First-principles data

* TaPt (Pm-3m): MACE-MPA-0 (machine-learned potential) (remark: doubtful: the cell is unstable against strain in DFT) elastic constant C11 127.8 GPa, elastic constant C12 240.1 GPa, elastic constant C44 61.22 GPa